## CaMnSSe (space group R3m)
PBEsol results
remark: not the ground state
unit cell volume (hexagonal axes, 12 atoms): 247.4 Å³

## Ti3NbN (space group Pm-3m)
r²SCAN+SOC results
unit-cell volume (Z = 1): 72.37 Å³

## TaO2F (space group Pc)
r²SCAN+rVV10 results
unit cell volume (Z = 4): 203.4 Å³

## Ba2NiBiO6 (space group I4/mmm)
PET-OMAD-S (machine-learned potential) results
volume of the conventional unit cell (20 atoms): 270.8 Å³

## RbNaCdTeSe (space group Ama2)
SevenNet-0 (machine-learned potential) results
unit-cell volume (Z = 4): 692.3 Å³

## Ni2ZrGe (space group Pnma)
r²SCAN results
unit cell volume: 228.5 Å³
number of formula units Z: 4
volume per atom: 14.28 Å³

## ZrTeS4 (space group C2/m)
HSE06+D3 results
volume of the conventional unit cell: 290.0 Å³
number of formula units Z: 2
volume per atom: 24.16 Å³

## PbSi4CGe4 (space group Cm)
PBEsol results
unit cell volume (20 atoms): 402.6 Å³

## Lu4Ir7As6 (space group Im-3m)
r²SCAN results
unit cell volume: 571.9 Å³
number of formula units Z: 2
volume per atom: 16.82 Å³

## ordered SnS0.5Te0.5 (space group R-3m)
PBEsol results
unit cell volume (hexagonal axes): 325.5 Å³
number of atoms in the cell: 12

## Hf4SeS (space group P-6m2)
PET-MAD-S 1.6 (machine-learned potential) results
cell volume (6 atoms): 120.6 Å³

## ReWSe3Te (space group P3m1)
LDA results
unit cell volume (6 atoms): 122.0 Å³